| Formula | Space group | Functional | Result |
|---|---|---|---|
| NiSc6Br10 | P-1, No. 2 | r2SCAN+rVV10 | unit-cell volume (17 atoms) 442.5 Å³ |
| ZrPtPb | F-43m | DFT (LDA) | unit-cell volume 257.5 Å³; number of atoms in the cell 12 |
| GdO2 | Fm-3m, No. 225 | DFT-HSE06 | unit-cell volume (Z = 4) 164.0 Å³; volume per atom 13.67 Å³ |
| Ni3Cr10O18 | P-3 | r2SCAN+U | unit-cell volume 300.1 Å³; number of formula units Z 1 |
| CoZn13 | C2/m | MACE-MPA-0 (machine-learned potential) | unit-cell volume 404.7 Å³; number of atoms in the cell 28 |
| PbMoCSn | P3m1, No. 156 | PET-OMat-S (machine-learned potential) | unit-cell volume 86.46 Å³; number of formula units Z 1; volume per atom 21.61 Å³ |
| AuSbSSe | R3m | PBE+D3 | unit-cell volume (hexagonal axes, Z = 3) 340.4 Å³ |
| Co2NiPt | Cmcm | DFT-r2SCAN | unit-cell volume 191.8 Å³; number of formula units Z 4 |
| TaWS4 | P-6m2 | optB88-vdW | unit-cell volume 114.7 Å³; number of formula units Z 1; volume per atom 19.12 Å³ |
| Pb4CdSe2Te3 | R3m, No. 160 | DFT-PBEsol | unit-cell volume (hexagonal axes, 30 atoms) 899.5 Å³; volume per atom 29.98 Å³ |
| HfTiSe2Te2 | P2/m, No. 10 | optB88-vdW | unit-cell volume 164.3 Å³; number of formula units Z 1 |
| BaCa2Sb2 | P-3m1, No. 164 | DFT-r2SCAN | unit-cell volume 195.6 Å³; number of atoms in the cell 5 |
| Rb4NpPu3O12 | Immm, No. 71 | DFT-r2SCAN | unit-cell volume 648.0 Å³; number of formula units Z 2 |
| erlichmanite (OsS2) | - | PBE0 | unit-cell volume (Z = 4) 176.2 Å³ |
| RbGeIO6 | P312, No. 149 | DFT-r2SCAN | unit-cell volume 141.2 Å³; number of formula units Z 1 |
| AlCl3 | C2/m, No. 12 | PBE+D3 | unit-cell volume (Z = 4) 362.1 Å³ |
| SnPb3S3Se | Pmmm, No. 47 | DFT-r2SCAN | unit-cell volume 214.8 Å³; number of formula units Z 1; volume per atom 26.85 Å³ |
| liberite (Li2BeSiO4) | - | MACE-MPA-0 (machine-learned potential) | unit-cell volume (Z = 2) 147.3 Å³; volume per atom 9.204 Å³ |
| Li2TlAsTe4 | I-42m | MACE-MPA-0 (machine-learned potential) | unit-cell volume 503.8 Å³; number of formula units Z 2 |
| Lu3NbO7 | Cmmm, No. 65 | DFT-PBE | unit-cell volume (22 atoms) 291.7 Å³ |
| ordered Hf0.5Ti0.5Ag2Al | P-6m2, No. 187 | PET-OMat-S (machine-learned potential) | unit-cell volume 144.6 Å³; number of atoms in the cell 8; volume per atom 18.07 Å³ |
| Sn3Te2I2 | R-3m, No. 166 | r2SCAN+rVV10 | unit-cell volume (hexagonal axes) 745.3 Å³; number of atoms in the cell 21 |
| YBi | Pm-3m | DFT-r2SCAN | unit-cell volume (Z = 1) 58.64 Å³ |
| Ba3PbTi2Nb2O12 | I4mm, No. 107 | MACE-MPA-0 (machine-learned potential) | unit-cell volume 550.0 Å³; number of formula units Z 2 |